Calculated properties

r²SCAN predicts that Pt2NiMg8 (space group Immm) has a CIELAB lightness L* of 82, an a* of 4, a b* value of -2 and a chroma C* of 4.

r2SCAN+rVV10 predicts that AgSn2Sb2 (space group C2/m) has a CIELAB lightness L* of 86, an a* of -1, a b* value of -2 and a chroma C* of 2.